Formula	Symmetry	Functional	Result
ordered Ba₀.₃₇₅Sr₀.₃₇₅Ca₀.₂₅	Pmmm	r2SCAN	unit cell volume 445.8 Å³; number of atoms in the cell 8
HfSnO4	P-4m2	PBE+rVV10L	conventional cell volume (Z = 1) 68.62 Å³; volume per atom 11.44 Å³
Mn₄ScSi₂	P4₂/mnm	r2SCAN	cell volume V (14 atoms) 204.1 Å³
CuPtCe₂Mg₄	Amm2	PBEsol	cell volume 346.8 Å³; number of formula units Z 2